delafossite copper(I) ferrite (space group R-3m, No. 166) | r2SCAN+U | 3d-projected electron count per Cu site in the occupied bands: 9.6 | centroid of the occupied Cu 3d PDOS (E_VBM = 0): -1.54 eV | 3d-projected electron count per Fe site in the occupied bands: 5.7 | centroid of the occupied Fe 3d PDOS (E_VBM = 0): -6.89 eV | 2p-projected electron count per O site in the occupied bands: 5.2 | centroid of the occupied O 2p PDOS (E_VBM = 0): -4.55 eV
Cs2RbCrO4 (space group C2, No. 5) | r2SCAN+U | 5p-projected electron count per Cs site in the occupied bands: 5.9 | centroid of the occupied Cs 5p PDOS (E_VBM = 0): -9.42 eV | 4p-projected electron count per Rb site in the occupied bands: 5.9 | centroid of the occupied Rb 4p PDOS (E_VBM = 0): -12.32 eV | 3d-projected electron count per Cr site in the occupied bands: 4.0 | centroid of the occupied Cr 3d PDOS (E_VBM = 0): -4.95 eV